Calculated properties

DFT-r2SCAN gives NbRhGe in Pnma a unit-cell volume (Z = 4) of 184.6 Å³. PET-OMAD-S+D3(BJ) (machine-learned potential) predicts that HfZrO4 in Pmmn has a unit-cell volume of 129.1 Å³, a number of atoms in the cell of 12 and a volume per atom of 10.76 Å³. PET-OMAD-S (machine-learned potential) predicts that Mg4CuGa in I422 has a unit-cell volume (12 atoms) of 224.7 Å³. DFT-PBE predicts that RuIr2Co3 in P3m1 has a unit-cell volume of 77.09 Å³ and a number of formula units Z of 1. PET-MAD-S 1.6+D3(BJ) (machine-learned potential) gives Cs2NH5 in Cm a unit-cell volume (Z = 2) of 313.7 Å³. rVV10 predicts that MgCdPb2O4 in I4mm has a unit-cell volume (48 atoms) of 876.8 Å³ and a volume per atom of 18.27 Å³. DFT-r2SCAN predicts that MgTi2Ir5B2 in P4/mbm has a unit-cell volume of 259.0 Å³ and a number of atoms in the cell of 20. MACE-MPA-0+D3(BJ) (machine-learned potential) predicts that ordered HgSe0.25Te0.75 in R3m has a unit-cell volume (hexagonal axes) of 815.6 Å³ and a number of atoms in the cell of 24. DFT-r2SCAN predicts that NbAlF3 in Pm-3m has a unit-cell volume of 77.39 Å³, a number of atoms in the cell of 5 and a volume per atom of 15.48 Å³. DFT-r2SCAN predicts that Na2Cu2MgZnTe4 in P2_1/m has a unit-cell volume of 524.4 Å³, a number of formula units Z of 2 and a volume per atom of 26.22 Å³. DFT-r2SCAN gives ZrO2 in Pnma a unit-cell volume (12 atoms) of 254.2 Å³ and a volume per atom of 21.18 Å³. r2SCAN+U predicts that TlAg2CrF8 in P2/m has a unit-cell volume (Z = 1) of 183.2 Å³ and a volume per atom of 15.27 Å³. OFR2 predicts that InPS2 in R-3m has a unit-cell volume (hexagonal axes) of 268.4 Å³ and a number of atoms in the cell of 12. r2SCAN+D3(BJ) gives HfZr3Se8 in P-4m2 a unit-cell volume of 283.8 Å³ and a number of formula units Z of 1. DFT-r2SCAN gives Er2FeGa8 in P4/mmm a unit-cell volume (Z = 1) of 193.6 Å³ and a volume per atom of 17.60 Å³. rigid-ion Morse (force field) predicts that Li2SiO3 in Cmc2_1 has a unit-cell volume (24 atoms) of 240.5 Å³.